First-principles data

Calculations on CdTe/Hg0.125Cd0.875Te on CdTe(001) with HSE06 with spin–orbit coupling yield an electron barrier from the first layer into the second of -0.184 eV, a hole barrier from the first layer into the second of -0.0697 eV, a calculated first layer's gap of 1.27 eV and a calculated second layer's gap of 1.01 eV.
With phonons at Γ and the response to a field (r²SCAN), we obtain for Sc2Se2S (Fddd) (temperature: 600, bands: hse06, carriers: electrons, doping: 19) a static permittivity, as AMSET was given it of 20.9 and a polar phonon's effective energy of 38 meV.
With Hartree-Fock, we obtain for Ga3SbSe2Te4 (No. 6) an onset of strong absorption (10 per μm) of 6.356 eV, a reflectance at 589 nm of 19.87 %, a refractive index at 589 nm of 2.608, a refractive index at 193 nm of 4.408 and an extinction coefficient at 193 nm of 0.281.
With rev-vdW-DF2, we obtain for the (001) surface of SrPb2F6 (No. 71) (thickness t = 12.4 Å) a surface ionization energy of 6.30 eV.